Calculated properties

Fe4Pd4Pt (I4/mmm) / r2SCAN / site moments (Fe) 3.30 μB / site moments (Pd) 0.37 μB / site moments (Pt) 0.42 μB
SbTiZn (P4/nmm, No. 129) / r2SCAN / site moments (Ti) 0.27 μB